DFT results

Task: estimate the r2SCAN+rVV10 result for non-crystalline (Al2O3)0.288(Nb2O5)0.227(MgO)0.273(HfO2)0.212 (remark: a learned potential made the glass; this method failed its lab check; its conductivities tend to be low).
Answer: k_AF (T = 600 K) 1.11 W/mK

Q: What does r2SCAN+rVV10 give for non-crystalline Si0.79Al0.21O1.111N0.523 (remark: a learned potential made the glass; this method failed its lab check; its conductivities tend to be low)?
A: The k_AF (T = 600 K) is 1.35 W/mK.

Task: estimate the r2SCAN+rVV10 result for non-crystalline Ge38Te22Se40 (remark: a learned potential made the glass; this method failed its lab check; its conductivities tend to be low).
Answer: k_AF (T = 600 K) 0.150 W/mK

Q: What does r2SCAN+rVV10 give for non-crystalline Si0.4Al0.31Hf0.29O1.581N0.176 (remark: a learned potential made the glass; this method failed its lab check; its conductivities tend to be low)?
A: The k_AF (T = 600 K) is 0.919 W/mK.

Q: What does r2SCAN+rVV10 give for non-crystalline (Ta2O5)0.75(La2O3)0.25 (remark: a learned potential made the glass; this method failed its lab check; its conductivities tend to be low)?
A: The k_AF (T = 100 K) is 0.365 W/mK, the k_AF (T = 150 K) is 0.487 W/mK, the k_AF (T = 200 K) is 0.577 W/mK, the k_AF (T = 250 K) is 0.642 W/mK, the k_AF (T = 400 K) is 0.750 W/mK and the k_AF (T = 500 K) is 0.785 W/mK.

Task: estimate the r2SCAN+rVV10 result for non-crystalline (Ta2O5)0.587(SiO2)0.286(GeO2)0.127 (remark: a learned potential made the glass; this method failed its lab check; its conductivities tend to be low).
Answer: k_AF (T = 100 K) 0.335 W/mK, k_AF (T = 150 K) 0.442 W/mK, k_AF (T = 200 K) 0.517 W/mK, k_AF (T = 250 K) 0.573 W/mK, k_AF (T = 400 K) 0.675 W/mK and k_AF (T = 500 K) 0.711 W/mK

Task: estimate the r2SCAN+rVV10 result for non-crystalline (Al2O3)0.476(B2O3)0.429(ZrO2)0.095 (remark: a learned potential made the glass; this method failed its lab check; its conductivities tend to be low).
Answer: k_AF (T = 100 K) 0.419 W/mK, k_AF (T = 150 K) 0.613 W/mK, k_AF (T = 200 K) 0.756 W/mK, k_AF (T = 250 K) 0.861 W/mK, k_AF (T = 400 K) 1.04 W/mK and k_AF (T = 500 K) 1.11 W/mK

Q: What does r2SCAN+rVV10 give for amorphous Hf58Nb20Y12La10 oxide (remark: a learned potential made the glass; this method failed its lab check; its conductivities tend to be low)?
A: The k_AF (T = 100 K) is 0.407 W/mK, the k_AF (T = 150 K) is 0.559 W/mK, the k_AF (T = 200 K) is 0.673 W/mK, the k_AF (T = 250 K) is 0.756 W/mK, the k_AF (T = 400 K) is 0.891 W/mK and the k_AF (T = 500 K) is 0.932 W/mK.

Task: estimate the r2SCAN+rVV10 result for non-crystalline (Y2O3)0.385(Al2O3)0.254(HfO2)0.361 (remark: a learned potential made the glass; this method failed its lab check; its conductivities tend to be low).
Answer: k_AF (T = 600 K) 1.01 W/mK

Q: What does r2SCAN+rVV10 give for amorphous Zn49In39Al12 oxide (remark: a learned potential made the glass; this method failed its lab check; its conductivities tend to be low)?
A: The k_AF (T = 100 K) is 0.421 W/mK, the k_AF (T = 150 K) is 0.546 W/mK, the k_AF (T = 200 K) is 0.632 W/mK, the k_AF (T = 250 K) is 0.691 W/mK, the k_AF (T = 400 K) is 0.779 W/mK and the k_AF (T = 500 K) is 0.805 W/mK.

Q: What does r2SCAN+rVV10 give for non-crystalline (SnO2)0.5(GeO2)0.337(In2O3)0.163 (remark: a learned potential made the glass; this method failed its lab check; its conductivities tend to be low)?
A: The k_AF (T = 100 K) is 0.408 W/mK, the k_AF (T = 150 K) is 0.540 W/mK, the k_AF (T = 200 K) is 0.632 W/mK, the k_AF (T = 250 K) is 0.696 W/mK, the k_AF (T = 400 K) is 0.798 W/mK and the k_AF (T = 500 K) is 0.830 W/mK.

Task: estimate the r2SCAN+rVV10 result for non-crystalline Si78N17O5 (density 2.291 g/cm³) (remark: a learned potential made the glass; this method failed its lab check; its conductivities tend to be low).
Answer: k_AF (T = 600 K) 0.801 W/mK

Q: What does r2SCAN+rVV10 give for non-crystalline (TiO2)0.604(HfO2)0.297(Al2O3)0.099 (remark: a learned potential made the glass; this method failed its lab check; its conductivities tend to be low)?
A: The k_AF (T = 100 K) is 0.428 W/mK, the k_AF (T = 150 K) is 0.643 W/mK, the k_AF (T = 200 K) is 0.807 W/mK, the k_AF (T = 250 K) is 0.929 W/mK, the k_AF (T = 400 K) is 1.13 W/mK and the k_AF (T = 500 K) is 1.19 W/mK.

Q: What does r2SCAN+rVV10 give for non-crystalline Si0.42Al0.23Ba0.23Sr0.12O0.705N0.554 (remark: a learned potential made the glass; this method failed its lab check; its conductivities tend to be low)?
A: The k_AF (T = 600 K) is 0.761 W/mK.

Task: estimate the r2SCAN+rVV10 result for amorphous Bi40Ta12Te48 oxide (remark: a learned potential made the glass; this method failed its lab check; its conductivities tend to be low).
Answer: k_AF (T = 100 K) 0.287 W/mK, k_AF (T = 150 K) 0.370 W/mK, k_AF (T = 200 K) 0.430 W/mK, k_AF (T = 250 K) 0.472 W/mK, k_AF (T = 400 K) 0.541 W/mK and k_AF (T = 500 K) 0.563 W/mK

Task: estimate the r2SCAN+rVV10 result for non-crystalline (Al2O3)0.258(SiO2)0.44(BaO)0.302 (remark: a learned potential made the glass; this method failed its lab check; its conductivities tend to be low).
Answer: k_AF (T = 600 K) 0.809 W/mK

Task: estimate the r2SCAN+rVV10 result for non-crystalline (TiO2)0.675(Nb2O5)0.25(HfO2)0.075 (remark: a learned potential made the glass; this method failed its lab check; its conductivities tend to be low).
Answer: k_AF (T = 600 K) 1.17 W/mK

Q: What does r2SCAN+rVV10 give for non-crystalline (SnO2)0.571(Ga2O3)0.257(Al2O3)0.171 (remark: a learned potential made the glass; this method failed its lab check; its conductivities tend to be low)?
A: The k_AF (T = 600 K) is 1.01 W/mK.

Task: estimate the r2SCAN+rVV10 result for amorphous Hf52Zr39La9 oxide (remark: a learned potential made the glass; this method failed its lab check; its conductivities tend to be low).
Answer: k_AF (T = 100 K) 0.407 W/mK, k_AF (T = 150 K) 0.574 W/mK, k_AF (T = 200 K) 0.700 W/mK, k_AF (T = 250 K) 0.790 W/mK, k_AF (T = 400 K) 0.933 W/mK and k_AF (T = 500 K) 0.976 W/mK

Q: What does r2SCAN+rVV10 give for non-crystalline Ga19Ge47Se34 (remark: a learned potential made the glass; this method failed its lab check; its conductivities tend to be low)?
A: The k_AF (T = 100 K) is 0.237 W/mK, the k_AF (T = 150 K) is 0.262 W/mK, the k_AF (T = 200 K) is 0.273 W/mK, the k_AF (T = 250 K) is 0.278 W/mK, the k_AF (T = 400 K) is 0.284 W/mK and the k_AF (T = 500 K) is 0.286 W/mK.

Task: estimate the r2SCAN+rVV10 result for non-crystalline Ge36Sb31Te33 (remark: a learned potential made the glass; this method failed its lab check; its conductivities tend to be low).
Answer: k_AF (T = 100 K) 0.160 W/mK, k_AF (T = 150 K) 0.168 W/mK, k_AF (T = 200 K) 0.170 W/mK, k_AF (T = 250 K) 0.172 W/mK, k_AF (T = 400 K) 0.173 W/mK and k_AF (T = 500 K) 0.174 W/mK

Task: estimate the r2SCAN+rVV10 result for non-crystalline Ge31Sb34Te35 (remark: a learned potential made the glass; this method failed its lab check; its conductivities tend to be low).
Answer: k_AF (T = 600 K) 0.164 W/mK

Q: What does r2SCAN+rVV10 give for amorphous Hf76La14Al10 oxide (remark: a learned potential made the glass; this method failed its lab check; its conductivities tend to be low)?
A: The k_AF (T = 600 K) is 0.947 W/mK.

Task: estimate the r2SCAN+rVV10 result for non-crystalline Ge7Si9Te62Se22 (remark: a learned potential made the glass; this method failed its lab check; its conductivities tend to be low).
Answer: k_AF (T = 600 K) 0.123 W/mK